First-principles data

Calculations on ScAs (P63/mmc) with GGA-PBE yield a cell volume (Z = 2) of 85.00 Å³ and a volume per atom of 21.25 Å³.
With MACE-MPA-0 (machine-learned potential), we obtain for Ga6P3Sb2As (Pm) a unit cell volume of 288.3 Å³ and a number of atoms in the cell of 12.
With r²SCAN+rVV10, we obtain for ordered MoSe0.25Te1.75 (P3m1) a unit cell volume (12 atoms) of 301.1 Å³.
Calculations on CaSi2 (Fm-3m) with r²SCAN yield a unit cell volume (12 atoms) of 289.4 Å³.